TlTmTe₂ in R3̄m / PBEsol (remark: not the ground state) / cell volume V (hexagonal axes) 388.4 Å³ / number of atoms in the cell 12
NaCsF₂ in R3̄m / PBE+D3(BJ) / cell volume V (hexagonal axes) 231.5 Å³ / number of formula units Z 3
Ta2Co2AlSb in I-42d / SevenNet-l3i5 (machine-learned potential) / cell volume V (Z = 4) 409.2 Å³
Rb2CeAcTe4 in P2/m / r2SCAN+rVV10 / cell volume V (8 atoms) 331.0 Å³
ordered PtNiGe₀.₅Si₀.₅ in P4mm / r2SCAN-L / cell volume V (6 atoms) 80.27 Å³ / volume per atom 13.38 Å³
PbSn₄S₂Se₃ in Imm2 / PBEsol / cell volume V 512.6 Å³ / number of formula units Z 2
ZnBeSe₂ in P3m1 / PBE / cell volume V (Z = 1) 81.77 Å³ / volume per atom 20.44 Å³
ZrSi₃C₄ in P3m1 / r²SCAN / cell volume V (Z = 1) 93.94 Å³
ZnO in F-43m / PBE+D3(BJ) / cell volume V 96.90 Å³ / number of atoms in the cell 8 / volume per atom 12.11 Å³
MgZr4O9 in C2/m / r²SCAN / cell volume V 660.8 Å³ / number of formula units Z 4
SiO₄S in P3m1 / r2SCAN+rVV10 / cell volume V (6 atoms) 82.44 Å³
Al₂ScCON in R3̄m / r²SCAN / cell volume V (hexagonal axes) 400.3 Å³ / number of atoms in the cell 36
Rh₂Se₃ in R3̄c / r²SCAN / cell volume V (hexagonal axes, Z = 6) 570.0 Å³
ordered Zr₀.₅Ti₀.₅N in R3̄m / PBE / cell volume V (hexagonal axes) 131.4 Å³ / number of atoms in the cell 12
chalcopyrite GaLiTe₂ / r²SCAN / cell volume V (16 atoms) 482.2 Å³
RuNb₃ in Fm3̄m / SCAN / cell volume V 263.5 Å³ / number of formula units Z 4 / volume per atom 16.47 Å³
CuSrAs in P4/nmm / MS-B86bl / cell volume V 133.2 Å³ / number of atoms in the cell 6
ordered Si₀.₅Sn₀.₅ in Pmma / PBE / cell volume V (4 atoms) 110.8 Å³
AuNb₄ in C2/m / PET-MAD-S 1.6 (machine-learned potential) / cell volume V (Z = 2) 180.0 Å³
FeMg₂O₃ in P2₁/m / r2SCAN+U / cell volume V 115.3 Å³ / number of formula units Z 2
TlGaTe2 in I4/mcm / r2SCANh / cell volume V (Z = 4) 507.2 Å³
InZr₂C MAX phase / r²SCAN / cell volume V (Z = 2) 147.3 Å³
rhombohedral InSe / PBE+D3 / cell volume V (hexagonal axes, 12 atoms) 362.3 Å³ / volume per atom 30.19 Å³
CdNaRbTe₂ in I4̄m2 / PBEsol / cell volume V 336.2 Å³ / number of atoms in the cell 10